Calculated properties

Q: What does r²SCAN give for Ba$_2$SiO$_4$ (P2$_1$/m, monoclinic)?
A: The Fröhlich polaron constant α of conduction electrons is 2.99, the conduction-band polaron binding energy is 136 meV, the effective mass of the electron polaron is 0.89 m_0 and the average LO phonon energy is 43 meV.

Q: What does r²SCAN give for ScZr$_3$F$_{15}$ (R-3c, rhombohedral)?
A: The Fröhlich polaron constant α of conduction electrons is 11.1 and the average LO phonon energy is 70 meV.

Q: What does r²SCAN give for Ag2CdSiSe2S2 (Fmm2)?
A: The Fröhlich polaron constant α of conduction electrons is 0.497, the conduction-band polaron binding energy is 13 meV, the effective mass of the electron polaron is 0.18 m_0, the Fröhlich electron-phonon coupling parameter for holes is 1.18, the polaron binding energy for holes is 31 meV and the effective mass of the hole polaron is 1.0 m_0.

Task: estimate the r²SCAN result for CsTeF$_5$ (Pnma, orthorhombic).
Answer: Fröhlich polaron constant α of conduction electrons 7.40, Fröhlich electron-phonon coupling parameter for holes 24.4 and average LO phonon energy 26 meV

Task: estimate the r²SCAN result for ordered Mg$_{0.125}$Zn$_{0.875}$Se (F-43m, cubic).
Answer: Fröhlich polaron constant α of conduction electrons 0.415, conduction-band polaron binding energy 13 meV, effective mass of the electron polaron 0.14 m_0, Fröhlich electron-phonon coupling parameter for holes 0.948, polaron binding energy for holes 30 meV and effective mass of the hole polaron 0.91 m_0

Q: What does r²SCAN give for Zn(OH)2 (P212121)?
A: The Fröhlich polaron constant α of conduction electrons is 2.05, the conduction-band polaron binding energy is 124 meV, the effective mass of the electron polaron is 0.64 m_0, the Fröhlich electron-phonon coupling parameter for holes is 5.93 and the average LO phonon energy is 59 meV.

Q: What does r2SCAN+rVV10 and r2SCAN give for YInS$_2$ (R3m, rhombohedral)?
A: The Fröhlich polaron constant α of conduction electrons is 1.86, the conduction-band polaron binding energy is 49 meV, the effective mass of the electron polaron is 0.79 m_0, the Fröhlich electron-phonon coupling parameter for holes is 1.46, the polaron binding energy for holes is 37 meV and the effective mass of the hole polaron is 0.45 m_0.

Task: estimate the r²SCAN result for Ru$_2$HfSi (Fm-3m, cubic).
Answer: Fröhlich polaron constant α of conduction electrons 0.324, conduction-band polaron binding energy 12 meV, effective mass of the electron polaron 0.67 m_0, Fröhlich electron-phonon coupling parameter for holes 0.144, polaron binding energy for holes 5.4 meV and effective mass of the hole polaron 0.15 m_0